First-principles data

With r2SCAN shifted to the HSE06 gap, we obtain for Sr2SnO2Se2 [C2/m] an onset of direct absorption at 1 per μm of 3.11 eV, a calculated onset above band gap of 0.38 eV, an onset of direct absorption at 10 per μm of 3.49 eV, a direct absorption at 589 nm of 0.00 per μm and an efficiency of an ideal solar cell 0.5 μm thick by direct absorption of 3.7 %.
With r2SCAN shifted to the HSE06 gap, we obtain for Rb2GeSi3O9 [P63/m] an onset of direct absorption at 1 per μm of 7.45 eV, a calculated onset above band gap of 1.19 eV, an onset of direct absorption at 10 per μm of 7.98 eV, a direct absorption at 589 nm of 0.00 per μm and an efficiency of an ideal solar cell 0.5 μm thick by direct absorption of 0.0 %.
Calculations on monoclinic Li4MnCr3(PO4)4 [#6] with r2SCAN+U shifted to the HSE06 gap yield an onset of direct absorption at 1 per μm of 3.52 eV, a calculated onset above band gap of 0.03 eV, an onset of direct absorption at 10 per μm of 7.52 eV, a direct absorption at 589 nm of 0.00 per μm and an efficiency of an ideal solar cell 0.5 μm thick by direct absorption of 1.0 %.
Calculations on orthorhombic Ca3Cu2O5 [#71] with r2SCAN shifted to the HSE06 gap yield an onset of direct absorption at 1 per μm of 3.49 eV, a calculated onset above band gap of 0.44 eV, an onset of direct absorption at 10 per μm of 3.49 eV, a direct absorption at 589 nm of 0.00 per μm and an efficiency of an ideal solar cell 0.5 μm thick by direct absorption of 1.1 %.
With r2SCAN+rVV10 shifted to the HSE06 gap, we obtain for monoclinic C9H9N3O5 [#4] an onset of direct absorption at 1 per μm of 3.24 eV, a calculated onset above band gap of 0.02 eV, an onset of direct absorption at 10 per μm of 3.30 eV, a direct absorption at 589 nm of 0.00 per μm and an efficiency of an ideal solar cell 0.5 μm thick by direct absorption of 2.6 %.
Calculations on tetragonal ordered Cs0.5K0.5CdF3 [#123] with r2SCAN shifted to the HSE06 gap yield an onset of direct absorption at 1 per μm of 6.94 eV, a calculated onset above band gap of 1.66 eV, an onset of direct absorption at 10 per μm of 7.38 eV, a direct absorption at 589 nm of 0.00 per μm and an efficiency of an ideal solar cell 0.5 μm thick by direct absorption of 0.0 %.
Calculations on Zn4Si2O7(OH)2 [Cm] with r2SCAN shifted to the HSE06 gap yield an onset of direct absorption at 1 per μm of 5.36 eV, a calculated onset above band gap of 0.23 eV, an onset of direct absorption at 10 per μm of 6.35 eV, a direct absorption at 589 nm of 0.00 per μm and an efficiency of an ideal solar cell 0.5 μm thick by direct absorption of 0.0 %.
With r2SCAN shifted to the HSE06 gap, we obtain for triclinic AgTe2F9 [#2] an onset of direct absorption at 1 per μm of 5.53 eV, a calculated onset above band gap of 0.03 eV, an onset of direct absorption at 10 per μm of 5.64 eV, a direct absorption at 589 nm of 0.00 per μm and an efficiency of an ideal solar cell 0.5 μm thick by direct absorption of 0.0 %.
With r2SCAN+rVV10 shifted to the HSE06 gap, we obtain for triclinic C19H20O4 [#1] an onset of direct absorption at 1 per μm of 5.01 eV, a calculated onset above band gap of 0.04 eV, an onset of direct absorption at 10 per μm of 5.31 eV, a direct absorption at 589 nm of 0.00 per μm and an efficiency of an ideal solar cell 0.5 μm thick by direct absorption of 0.0 %.
Calculations on lautarite Ca(IO3)2 [P21/c] with r2SCAN shifted to the HSE06 gap yield an onset of direct absorption at 1 per μm of 5.29 eV, a calculated onset above band gap of 0.20 eV, an onset of direct absorption at 10 per μm of 5.54 eV, a direct absorption at 589 nm of 0.00 per μm and an efficiency of an ideal solar cell 0.5 μm thick by direct absorption of 0.0 %.
With r2SCAN shifted to the HSE06 gap, we obtain for rhombohedral BaGa2As2O7 [#155] an onset of direct absorption at 1 per μm of 5.55 eV, a calculated onset above band gap of 0.14 eV, an onset of direct absorption at 10 per μm of 5.56 eV, a direct absorption at 589 nm of 0.00 per μm and an efficiency of an ideal solar cell 0.5 μm thick by direct absorption of 0.0 %.
Calculations on hexagonal Ba3Rh2WO9 [#194] with r2SCAN shifted to the HSE06 gap yield an onset of direct absorption at 1 per μm of 3.36 eV, a calculated onset above band gap of 0.11 eV, an onset of direct absorption at 10 per μm of 3.77 eV, a direct absorption at 589 nm of 0.00 per μm and an efficiency of an ideal solar cell 0.5 μm thick by direct absorption of 1.9 %.
With r2SCAN+rVV10 shifted to the HSE06 gap, we obtain for TlSb(CO3)2 [C2/c] an onset of direct absorption at 1 per μm of 4.94 eV, a calculated onset above band gap of 0.52 eV, an onset of direct absorption at 10 per μm of 5.30 eV, a direct absorption at 589 nm of 0.00 per μm and an efficiency of an ideal solar cell 0.5 μm thick by direct absorption of 0.0 %.
With r2SCAN+rVV10 shifted to the HSE06 gap, we obtain for orthorhombic FrCeZnSe3 [#63] an onset of direct absorption at 1 per μm of 3.12 eV, a calculated onset above band gap of 0.08 eV, an onset of direct absorption at 10 per μm of 4.85 eV, a direct absorption at 589 nm of 0.00 per μm and an efficiency of an ideal solar cell 0.5 μm thick by direct absorption of 1.6 %.
Calculations on monoclinic C13H14BrNO3 [#5] with r2SCAN+rVV10 shifted to the HSE06 gap yield an onset of direct absorption at 1 per μm of 5.36 eV, a calculated onset above band gap of 0.03 eV, an onset of direct absorption at 10 per μm of 5.70 eV, a direct absorption at 589 nm of 0.00 per μm and an efficiency of an ideal solar cell 0.5 μm thick by direct absorption of 0.0 %.
Calculations on monoclinic Sr2OSe [#14] with r2SCAN+rVV10 shifted to the HSE06 gap yield an onset of direct absorption at 1 per μm of 4.25 eV, a calculated onset above band gap of 0.08 eV, an onset of direct absorption at 10 per μm of 4.56 eV, a direct absorption at 589 nm of 0.00 per μm and an efficiency of an ideal solar cell 0.5 μm thick by direct absorption of 0.0 %.
With r2SCAN+U shifted to the HSE06 gap, we obtain for Zn3FeInO6 [R3m] an onset of direct absorption at 1 per μm of 3.12 eV, a calculated onset above band gap of 0.06 eV, an onset of direct absorption at 10 per μm of 3.66 eV, a direct absorption at 589 nm of 0.00 per μm and an efficiency of an ideal solar cell 0.5 μm thick by direct absorption of 3.2 %.
With r2SCAN+rVV10 shifted to the HSE06 gap, we obtain for Na2BaS2 [P-3m1] an onset of direct absorption at 1 per μm of 4.09 eV, a calculated onset above band gap of 0.02 eV, an onset of direct absorption at 10 per μm of 4.29 eV, a direct absorption at 589 nm of 0.00 per μm and an efficiency of an ideal solar cell 0.5 μm thick by direct absorption of 0.0 %.
With r2SCAN+rVV10 shifted to the HSE06 gap, we obtain for orthorhombic CH7NO [#61] an onset of direct absorption at 1 per μm of 7.06 eV, a calculated onset above band gap of 0.15 eV, an onset of direct absorption at 10 per μm of 8.51 eV, a direct absorption at 589 nm of 0.00 per μm and an efficiency of an ideal solar cell 0.5 μm thick by direct absorption of 0.0 %.
Calculations on monoclinic KCd4V3O12 [#9] with r2SCAN shifted to the HSE06 gap yield an onset of direct absorption at 1 per μm of 4.26 eV, a calculated onset above band gap of 0.30 eV, an onset of direct absorption at 10 per μm of 4.63 eV, a direct absorption at 589 nm of 0.00 per μm and an efficiency of an ideal solar cell 0.5 μm thick by direct absorption of 0.0 %.
Calculations on triclinic C10H6F3LiN6 [#2] with r2SCAN+rVV10 shifted to the HSE06 gap yield an onset of direct absorption at 1 per μm of 4.73 eV, a calculated onset above band gap of 0.17 eV, an onset of direct absorption at 10 per μm of 4.76 eV, a direct absorption at 589 nm of 0.00 per μm and an efficiency of an ideal solar cell 0.5 μm thick by direct absorption of 0.0 %.
With r2SCAN shifted to the HSE06 gap, we obtain for CaY2PdO6 [P21/c] an onset of direct absorption at 1 per μm of 3.69 eV, a calculated onset above band gap of 0.16 eV, an onset of direct absorption at 10 per μm of 3.96 eV, a direct absorption at 589 nm of 0.00 per μm and an efficiency of an ideal solar cell 0.5 μm thick by direct absorption of 0.6 %.
With r2SCAN shifted to the HSE06 gap, we obtain for monoclinic LaTaO4 [#15] an onset of direct absorption at 1 per μm of 5.94 eV, a calculated onset above band gap of 0.25 eV, an onset of direct absorption at 10 per μm of 6.15 eV, a direct absorption at 589 nm of 0.00 per μm and an efficiency of an ideal solar cell 0.5 μm thick by direct absorption of 0.0 %.
Calculations on triclinic ordered CaZr0.25Ti0.75SiO5 [#2] with r2SCAN shifted to the HSE06 gap yield an onset of direct absorption at 1 per μm of 5.02 eV, a calculated onset above band gap of 0.18 eV, an onset of direct absorption at 10 per μm of 5.20 eV, a direct absorption at 589 nm of 0.00 per μm and an efficiency of an ideal solar cell 0.5 μm thick by direct absorption of 0.0 %.